Simulation summary

A Va<sub>Ca</sub> center in Ca<sub>2</sub>Al<sub>2</sub>Hf<sub>2</sub>O<sub>9</sub> in Pbcn (at the allowed chemical potentials that minimize its formation energy) was studied in r2SCAN with HSE06 band edges, where its formation energy with Fermi level at valence band top (charge +2) equals 3.34 eV, its formation energy with Fermi level at valence band top (charge -1) equals 5.41 eV and its formation energy with Fermi level at valence band top (charge -2) equals 7.36 eV.